Computed values

SnMgAg₂S₄ (space group P-42m, tetragonal), electron transport by r2SCAN + SOC (remark: The undoped crystal's own electrons and holes change the coefficient by 10 μV/K or more up to 10¹⁸ per cm³ at 900 K, and the second set's often at heavier doping and lower temperature too. Those values hang on the gap, and on giving electrons and holes the same relaxation time. r2SCAN usually makes a gap too narrow. HSE06 gives these bands a gap of 1.58 eV) → highest power factor over relaxation time (300 K) 3.2 ×10¹⁰ W/(m K² s), highest power factor over relaxation time (600 K) 10 ×10¹⁰ W/(m K² s), highest power factor over relaxation time (900 K) 19 ×10¹⁰ W/(m K² s)
Ba3Si4P6 (space group P21/m), electrons by r2SCAN + SOC (remark: The undoped crystal's own electrons and holes change the coefficient by 10 μV/K or more up to 10¹⁸ per cm³ at 900 K, and the second set's often at heavier doping and lower temperature too. Those values hang on the gap, and on giving electrons and holes the same relaxation time. r2SCAN usually makes a gap too narrow. HSE06 gives these bands a gap of 1.08 eV) → highest power factor over relaxation time (300 K) 5.9 ×10¹⁰ W/(m K² s), highest power factor over relaxation time (600 K) 17 ×10¹⁰ W/(m K² s), highest power factor over relaxation time (900 K) 29 ×10¹⁰ W/(m K² s)
ullmannite-type IrBiSe, electron transport by HSE06 + SOC → highest power factor over relaxation time (300 K) 17 ×10¹⁰ W/(m K² s), highest power factor over relaxation time (600 K) 50 ×10¹⁰ W/(m K² s), highest power factor over relaxation time (900 K) 82 ×10¹⁰ W/(m K² s)
Zn₂HgMgS₄ (space group I-42m, tetragonal), p-type transport by HSE06 + SOC → highest power factor over relaxation time (300 K) 16 ×10¹⁰ W/(m K² s), highest power factor over relaxation time (600 K) 51 ×10¹⁰ W/(m K² s), highest power factor over relaxation time (900 K) 81 ×10¹⁰ W/(m K² s)
α-(UO₂)₂(C₂O₄)(OH)₂·2H₂O, p-type transport by r2SCAN + SOC → highest power factor over relaxation time (300 K) 9.6 ×10¹⁰ W/(m K² s), highest power factor over relaxation time (600 K) 9.6 ×10¹⁰ W/(m K² s), highest power factor over relaxation time (900 K) 8.1 ×10¹⁰ W/(m K² s)
LaCaSrSbO₆ (space group Pc, monoclinic), p-type transport by HSE06 + SOC (remark: The holes are so heavy that they may hop rather than move in bands, which the calculation assumes) → highest power factor over relaxation time (300 K) 12 ×10¹⁰ W/(m K² s), highest power factor over relaxation time (600 K) 14 ×10¹⁰ W/(m K² s)
CdAg₂SiSe₂S₂ (space group Fmm2, orthorhombic), electron transport by r2SCAN + SOC → highest power factor over relaxation time (300 K) 1.6 ×10¹⁰ W/(m K² s), highest power factor over relaxation time (600 K) 4.5 ×10¹⁰ W/(m K² s), highest power factor over relaxation time (900 K) 8.1 ×10¹⁰ W/(m K² s)
Li₂Sn(OH)₆·2H₂O (space group P2₁/c, monoclinic), p-type transport by HSE06 + SOC (remark: The holes are so heavy that they may hop rather than move in bands, which the calculation assumes) → highest power factor over relaxation time (300 K) 7.4 ×10¹⁰ W/(m K² s), highest power factor over relaxation time (600 K) 7.9 ×10¹⁰ W/(m K² s), highest power factor over relaxation time (900 K) 8.8 ×10¹⁰ W/(m K² s)